Calculated properties

We ran DFT (PBEsol) on BInNiRh2 (P4/mmm, no. 123) (remark: doubtful) and found that its electron-phonon resistivity at 300 K is 24.1 μΩ cm. We ran DFT (r2SCAN) on IrLiY2 (Fm-3m, no. 225) and found that its V/N is 21.0 Å³/atom. When NaSr4Sb3O12 (P21/c) (at 600 K) is calculated with DFT (r2SCAN), the intragranular κ_lat along the a axis (grain size 100 nm) is 1.4 W/m·K, the intragranular κ_lat along the b axis (grain size 100 nm) is 1.4 W/m·K and the κL along c in a single 100 nm grain is 1.4 W/m·K. When L11 CuNi is calculated with DFT (r2SCAN), the reflectance at 450 nm is 59 %, the reflectance at 550 nm is 64 %, the reflectance at 633 nm is 66 % and the reflectance at 650 nm is 66 %. We ran DFT (r2SCAN) on chalcopyrite GaInP2 (at 600 kelvin) and found that its median mean free path Λ of thermal energy carriers is 190 nm, its median group speed of heat-conducting phonon modes is 2.7 km/s and its median lifetime of heat-carrying phonons is 63 ps. When SrSiTeO6 (P312) is calculated with DFT (r2SCAN), the high-frequency relative permittivity is 3.14, the lattice contribution to the permittivity ε_latt is 5.60, the refractive index is 1.77, the n_max − n_min is 0.139, the optical reflectivity at photon energies below Eg is 0.077 and the electronic polarizability volume is 11.5 Å³ per formula unit. We ran r²SCAN+rVV10 on SrLaCuSe3 (P21/m) and found that its electron effective mass m* is 0.56 m_0. We ran DFT (r2SCAN) on SbSc7 (Fm-3m, no. 225) (remark: metallic, and in good metals electrons carry most of the heat) and found that its B/G ratio is 1.99, its compressional wave velocity is 5.17 km/s, its transverse sound velocity is 2.83 km/s, its average speed of sound is 3.16 km/s, its characteristic Debye temperature Θ is 326 K and its κ_min is 0.73 W/m·K. When Al_Ge (next to 3 Ir and 6 Mg) in GeIrMg (P-62m, no. 189) (1/9 substitution) is calculated with TPSS, the density of states within about 0.4 eV of the Fermi energy is 0.334 states/eV per atom. When Ag2Cu7 (P-31m, no. 162) (fixed Ni2Cu7 cell) is calculated with DFT (PBEsol), the computed band gap Eg is 0.00 eV. When AgTaP2O6(P2O7) (P212121) is calculated with DFT (r2SCAN), the refractive index na (E ∥ a) is 1.733, the index of refraction for b-polarized light is 1.751 and the index of refraction for c-polarized light is 1.732. We ran r²SCAN+rVV10 on P6422 TaSi2(10-10) on I41/amd TbVO4(100) and found that its shortest interatomic distance across the interface is 1.96 Å and its interfacial dipole energy is -0.81 eV. We ran DFT (r2SCAN) on YCu (Pm-3m) and found that its unscreened plasma energy of the conduction electrons is 5.35 eV, its lowest plasmon excitation energy is 10.34 eV, its −ε′/ε″ (633 nm) is 0.61, its solar-weighted absorptance of an optically thick sample is 38 %, its luminous transmittance of a 10 nm thick film is 51 % and its mean interband ε″ (800–2500 nm) is 29. When Ag2As2O7 (Fd-3m, no. 227) is calculated with DFT (r2SCAN) (remark: without LO-TO splitting), the maximum zone-center phonon frequency (no LO-TO splitting) is 777 1/cm. We ran r²SCAN+rVV10 on BaCuTe3Y(130) (Cmcm, no. 63) (top layer Cu, then Ba) and found that its Δz of surface Cu (positive away from the slab center) is -0.64 Å. We ran hybrid DFT (HSE06) on N_O in titanite-type AlCaFO4Si (Wyck. 8f, x/a = 0.1, y/b = 0.21, z/c = 0.61) and found that its ε(+3/+2) − Ev is 0.12 eV, its Ec − ε(+3/+2) is 7.15 eV, its ε(+2/+1) − Ev is 1.45 eV, its Ec − ε(+2/+1) is 5.82 eV, its ε(+1/0) − Ev is 1.62 eV and its Ec − ε(+1/0) is 5.65 eV. We ran DFT (r2SCAN) on Ca2CuGe3 (Fmmm, no. 69) and found that its shortest Cu–Ge distance is 2.32 Å and its shortest Ca–Ge distance is 3.21 Å. When CoH6Li2Na (P-3m1, no. 164) is calculated with hybrid DFT (HSE06), the computed band gap Eg is 4.17 eV. When La6RuGe2 (P-62m) is calculated with DFT (r2SCAN), the ħω_p is 1.92 eV, the root mean square (RMS) electron velocity on the Fermi surface is 2.30 ×10⁵ m/s, the ρ0 × λ is 33.1 ×10⁻¹⁶ Ω m², the smallest principal plasma frequency is 1.87 eV, the maximum Drude plasma frequency is 2.00 eV and the product of bulk resistivity and mean free path (ρ0λ) along the optimal axis is 31.4 ×10⁻¹⁶ Ω m². When a film of trigonal La2O3(0001) on Ge(111) is calculated with r²SCAN+rVV10, the work per unit area to separate the interface into two free surfaces is 0.347 J m-2, the shortest interatomic distance across the interface is 1.90 Å and the interfacial dipole energy is -2.73 eV. We ran rVV10 on Ca3S4Sb2Te2 (R-3m, no. 166) ((0001) biaxial strain, ε∥ = +1.5%, ε⊥ = 0) and found that its E_strained − E_unstrained is 4.217 meV atom⁻¹ and its average in-plane normal stress (+ tensile, − compressive) is 1.617 GPa. When CrMn3Nb2 (R-3m, no. 166) is calculated with r²SCAN + spin-orbit coupling, the spin magnetization μ₀M is 0.64 T. When IrSb (P63/mmc, no. 194) (+1.2% strain applied along the [1-100] axis) is calculated with DFT (PBEsol), the V/N is 19.4 Å³/atom. When layered perovskite La2O7Ti2 (P21, no. 4) is calculated with vdW-DF3-opt2, the ΔHf is -3.58 eV/atom.